DFT results

W5Si3 (space group P4/nmm), dilute Cu solute
functional: DFT (r2SCAN)
dissolution energy of copper: 1.04 eV
heat of solution of copper at its solubility limit: 1.04 eV
Cu-induced volume change per dopant atom: -0.2 Å^3